Computed values

formula, symmetry, method, result
Cu5Ge, R32, r²SCAN, Cu 3d PDOS per atom integrated over occupied states 9.8; barycentre of the filled part of the Cu 3d band referenced to the Fermi energy -3.32 eV; Ge 4s PDOS per atom integrated over occupied states 1.6; barycentre of the filled part of the Ge 4s band referenced to the Fermi energy -9.36 eV; Ge 4p PDOS per atom integrated over occupied states 3.4; barycentre of the filled part of the Ge 4p band referenced to the Fermi energy -4.59 eV
CaAu3Sb, P21/c, r²SCAN, Au 5d PDOS per atom integrated over occupied states 9.8; barycentre of the filled part of the Au 5d band referenced to the Fermi energy -4.46 eV; Sb 5s PDOS per atom integrated over occupied states 1.8; barycentre of the filled part of the Sb 5s band referenced to the Fermi energy -9.49 eV; Sb 5p PDOS per atom integrated over occupied states 3.9; barycentre of the filled part of the Sb 5p band referenced to the Fermi energy -3.23 eV
CaBi2Cu2O4Te2, I4/mmm, r2SCAN+rVV10, Bi 6s PDOS per atom integrated over occupied states 1.6; barycentre of the filled part of the Bi 6s band referenced to the Fermi energy -8.44 eV; Bi 6p PDOS per atom integrated over occupied states 1.6; barycentre of the filled part of the Bi 6p band referenced to the Fermi energy -3.34 eV; Cu 3d PDOS per atom integrated over occupied states 9.7; barycentre of the filled part of the Cu 3d band referenced to the Fermi energy -2.84 eV
CrMnRh4Al2, P4/mmm, r²SCAN, Cr 3d PDOS per atom integrated over occupied states 4.8; barycentre of the filled part of the Cr 3d band referenced to the Fermi energy -2.33 eV; Mn 3d PDOS per atom integrated over occupied states 5.5; barycentre of the filled part of the Mn 3d band referenced to the Fermi energy -2.85 eV; Rh 4d PDOS per atom integrated over occupied states 8.4; barycentre of the filled part of the Rh 4d band referenced to the Fermi energy -3.03 eV